DFT results

Task: estimate the r²SCAN+U result for B1 Co1 O3 [R3̄c, No. 167].
Answer: calculated bandgap 1.9 eV

Q: What does r²SCAN+D3(BJ) give for C₄H₂₀Al₄Cl₂P₂O₆ [P1̄, No. 2]?
A: The calculated bandgap is 2.6 eV.

Task: estimate the HSE06 result for Ag1 Hf2 Nb1 [P4/mmm, No. 123].
Answer: calculated bandgap 0.0 eV

Task: estimate the r²SCAN+rVV10 result for Ag2 Br9 Mg1 Rb3 [P3̄m1, No. 164].
Answer: calculated bandgap 0.0 eV

Q: What does HSE06 give for Ag2 Al3 Pd2 [Imm2, No. 44] (remark: doubtful: it relaxed to a cell whose proportions differ from the given one's by over 8%)?
A: The calculated bandgap is 0.0 eV.

Task: estimate the HSE06 result for Hg2 Mg1 Te5 Zn2 [R3m, No. 160].
Answer: calculated bandgap 1.0 eV

Task: estimate the r²SCAN+rVV10 result for Cs3 Ga1 Se3 [C2/m, No. 12].
Answer: calculated bandgap 2.6 eV

Q: What does r2SCAN give for Sc2O2Se [Fddd]?
A: The calculated bandgap is 2.2 eV.